Computed values

r²SCAN predicts that MnFeB [Fddd, no. 70] (remark: the magnetic order is undecided) has a magnetic moment per formula unit of 4.94 μB.

PBE gives NpGa6 [P4/nbm, no. 125] a magnetic moment per formula unit of 0.00 μB.

PBEsol predicts that FeCoB2 [Amm2, no. 38] (remark: other calculations of this phase find no net moment) has a magnetic moment per formula unit of 0.63 μB.

r2SCAN+rVV10 predicts that wurtzite-derived orthorhombic zinc tin nitride [Pna21, no. 33] has a magnetic moment per formula unit of 0.00 μB.

HSE06 predicts that MnP-type chromium arsenide (remark: in its own antiferromagnetic order) has a magnetic moment per formula unit of 0.00 μB.

r2SCAN+U predicts that Mn3PdF8 [Cmmm] has a magnetic moment per formula unit of 3.0 μB.

r2SCAN+rVV10 predicts that Bi4CdSe7 [C2/m] has a magnetic moment per formula unit of 0.00 μB.

r2SCAN+rVV10 gives InGa3Te4 [P21/c, no. 14] a magnetic moment per formula unit of 0.00 μB.